DFT results

zincblende beryllium sulphide was studied in PBEsol, with HSE06's band energies, where its ρ_acoustic/ρ_total for holes, to the nearest 5% equals 25 %, its hole transport lifetime τ_tr equals 80 fs, its hole mobility along the highest-mobility axis (full matrix elements) equals 190 cm² V⁻¹ s⁻¹, its magnitude of the Seebeck coefficient at a hole concentration of 10¹⁸ cm⁻³ in that model equals 490 μV/K, its valence-band DOS mass m*_DOS based on HSE06 band energies equals 1.32 m_e and its μ(m*_DOS/m_0)^(3/2) for holes equals 280 cm² V⁻¹ s⁻¹.